DFT results

Within r2SCAN, Y10Mn13C18 (space group I-43m) is found to have a DOS at EF of 0.098 per eV per atom.

Within r2SCAN, Ru3TbB2 (space group P6/mmm) is found to have a DOS at EF of 0.59 per eV per atom.

Within r2SCAN, AcAg2Zn3 (space group P6/mmm) is found to have a DOS at EF of 0.50 per eV per atom.

Rh5MoMg2B2 (space group P4/mbm) was studied in r2SCAN, where its DOS at EF equals 0.34 per eV per atom.

Sn4AuPd5 (space group Immm) was studied in r2SCAN, where its DOS at EF equals 0.37 per eV per atom.

Zn4Mg4Ba (space group P42/nmc) was studied in r2SCAN, where its DOS at EF equals 0.48 per eV per atom.

BiPtCa2 (space group P4/mmm) was studied in r2SCAN+rVV10, where its DOS at EF equals 0.28 per eV per atom.

Within r2SCAN, AgPd6Mn2 (space group C2/m) is found to have a DOS at EF of 0.40 per eV per atom.

Within r2SCAN, Y3Ag4Al4 (space group Immm) is found to have a DOS at EF of 0.48 per eV per atom.

RhY4S3 (space group Cmmm) was studied in r2SCAN, where its DOS at EF equals 0.61 per eV per atom.

Mn2CuO4 (space group Imma) was studied in r2SCAN+U, where its DOS at EF equals 0.012 per eV per atom.

Within r2SCAN, CaPd5Sb3 (space group Cmcm) is found to have a DOS at EF of 0.40 per eV per atom.